DFT results

Cu2ZnSiTe2S2 (Fmm2, no. 42) by r2SCAN+rVV10 → unit cell volume 696.0 Å³, number of formula units Z 4
LiZn5Ti12O30 (Cm, no. 8) by DFT-r2SCAN → unit cell volume 1099 Å³, number of atoms in the cell 96
SnC3O8 (C2, no. 5) by SevenNet-0 (machine-learned potential) → unit cell volume 236.8 Å³, number of formula units Z 2
CuScO2 (copper scandium oxide) (P4/mmm, no. 123) by MACE-MPA-0 (machine-learned potential) → unit cell volume 42.46 Å³, number of atoms in the cell 4
MgS (magnesium monosulfide) (P63mc, no. 186) by DFT-PBEsol → unit cell volume (Z = 8) 361.0 Å³
CaMg2P2 (P-3m1) by PET-OMat-S (machine-learned potential) → unit cell volume 108.9 Å³, number of atoms in the cell 5
Al5P4As (Imm2) by DFT-PBE → unit cell volume 427.3 Å³, number of atoms in the cell 20, volume per atom 21.36 Å³
Rb3SeF (Pm-3m, no. 221) by PBEsol+D3 → unit cell volume 150.6 Å³, number of atoms in the cell 5, volume per atom 30.13 Å³